DFT results

## ordered Sr₀.₅Ca₀.₅Se₀.₅S₀.₅ in #160
r²SCAN+rVV10 results
Sr RMS displacement per axis at 0 K: 0.042 Å
Ca RMS displacement per axis at 0 K: 0.051 Å
Se RMS displacement per axis at 0 K: 0.043 Å
S RMS displacement per axis at 0 K: 0.053 Å

## CaRuRhGe₂ in #119
DFT (r2SCAN) results
average Bader charge of Ca: 1.44 e
average Bader charge of Ru: -0.53 e
average Bader charge of Rh: -0.69 e
average Bader charge of Ge: -0.11 e

## BaInNpBr₆ in #163
r²SCAN+U results
magnetic polarization J: 0.13 T

## Sc₂Co₂₁B₆ in #225
DFT (r2SCAN) results
atomic volume: 10.1 Å³ per atom

## Li₃Cu(C₆H₄O₃N)₄·4H₂O in #1
DD-r²SCANH with spin-orbit coupling results
calculated Eg: 3.59 eV

## Sc2TiPt3 in Immm
DFT (r2SCAN) results
ε2^inter(3 eV): 11
ε2^inter(5 eV): 13

## Ga₂AlSb₃ in #119, +3.6% uniaxial deformation along [100], cell otherwise fixed
hybrid DFT (HSE06) results
calculated minimum direct band gap: 0.755 eV

## Ca₂AlVO₅ in #8
r²SCAN+U results
vibrational free energy at 50 K: 69 meV/atom
vibrational free energy at 100 K: 68 meV/atom
vibrational free energy at 200 K: 61 meV/atom
vibrational free energy at 298 K: 46 meV/atom
vibrational free energy at 600 K: -35 meV/atom
vibrational free energy at 1000 K: -198 meV/atom

## LiScNiSn in #216
a learned potential, on slabs that it relaxed and DFT didn't results
area-weighted surface energy of the Wulff shape (MLIP-relaxed slabs, no DFT relaxation): 1.526 J/m²
area fraction of the dominant facet family in the Wulff shape (MLIP-relaxed slabs, no DFT relaxation): 53 %
equilibrium morphology flatness from MLFF-optimised slabs without DFT re-optimisation: 1
equilibrium crystal shape (ECS) elongation from MLFF-relaxed slabs without DFT relaxation: 1
Wulff shape sphericity (MLIP-relaxed slabs, no DFT relaxation): 0.98

## Sc4FeGa in P-1
DFT (r2SCAN) results
minimum scandium–iron bond distance d_min: 2.60 Å
minimum scandium–gallium bond distance d_min: 2.85 Å

## PbAl₂GeO₆ in #15
DFT (r2SCAN) results
principal component of the electric field gradient at the germanium site: -7.08 ×10²¹ V/m²
asymmetry parameter of the electric field gradient at Ge: 0.27
absolute value of eQV_zz/h at the germanium nucleus: 33.5 MHz
highest NQR transition frequency for Ge: 5.56 MHz

## La3RhC4 in C2/m, (100) surface
DFT (r2SCAN) results
surface energy γ: 1.11 J/m²

## CoGe₄ in #152
DFT (r2SCAN) results
3d-projected local density of states at the Fermi level per eV per cobalt atom: 0.36
4s-projected local density of states at the Fermi level per eV per germanium atom: 0.050
4p-projected local density of states at the Fermi level per eV per germanium atom: 0.12

## CdZn2HgSeTe3 in Cm
hybrid DFT (HSE06) results
softest optical mode frequency at q = 0 (negative if unstable): 27.39 cm-1

## trirutile Al₂TeO₆(201) surface
DFT (r2SCAN) results
surface energy γ: 1.69 J/m²

## BaAu₂O₄ in #88
DFT (r2SCAN) results
remark: without LO-TO splitting
maximum zone-center phonon frequency (no LO-TO splitting): 625 cm-1